## Sr2GaSnN (P2_1/m)
r²SCAN+rVV10 results
unit cell volume (Z = 2): 252.8 Å³

## Ga2Bi2Se5 (P-3m1)
rev-vdW-DF2 results
unit cell volume (Z = 1): 228.6 Å³
volume per atom: 25.41 Å³

## SrCaCl2Br2 (P-1)
DFT (r2SCAN) results
unit cell volume: 367.4 Å³
number of formula units Z: 2
volume per atom: 30.62 Å³

## HgZn2In (F-43m)
DFT (LDA) results
unit cell volume: 308.3 Å³
number of formula units Z: 4
volume per atom: 19.27 Å³

## Ba2Pd3Ga (Pmm2)
DFT (PBEsol) results
unit cell volume: 151.9 Å³
number of atoms in the cell: 6

## Hf2Ti6SiGe3 (C2)
DFT (PBEsol) results
unit cell volume: 394.0 Å³
number of atoms in the cell: 24

## Li2CaCdSb2 (Pmc2_1)
DFT (r2SCAN) results
unit cell volume (12 atoms): 296.3 Å³
volume per atom: 24.69 Å³

## Zn3S2Te (Imm2)
Stillinger-Weber (force field) results
unit cell volume (12 atoms): 273.8 Å³
volume per atom: 22.82 Å³

## ZrSi2O6 (C222)
PET-OMAD-S (machine-learned potential) results
unit cell volume (Z = 2): 308.1 Å³

## NiPdTe (P4/nmm)
DFT (r2SCAN) results
unit cell volume: 101.4 Å³
number of formula units Z: 2
volume per atom: 16.90 Å³

## Ac2CdTe4 (Fd-3m)
r²SCAN+rVV10 results
unit cell volume: 2338 Å³
number of formula units Z: 8
volume per atom: 41.75 Å³

## LiMgAuSn (F-43m)
SCAN results
unit cell volume: 280.3 Å³
number of atoms in the cell: 16

## HfTa3Co2 (Fmm2)
DFT (r2SCAN) results
unit cell volume: 378.2 Å³
number of atoms in the cell: 24

## Si2CrMo2N5 (R3m)
PET-OMat-S (machine-learned potential) results
remark: not the ground state
unit cell volume (hexagonal axes): 271.1 Å³
number of formula units Z: 3

## Ga3Ge (Fm-3m)
SCAN+rVV10 results
unit cell volume: 290.2 Å³
number of atoms in the cell: 16
volume per atom: 18.14 Å³

## RuCuIn (P4/nmm)
DFT (r2SCAN) results
unit cell volume: 90.44 Å³
number of formula units Z: 2
volume per atom: 15.07 Å³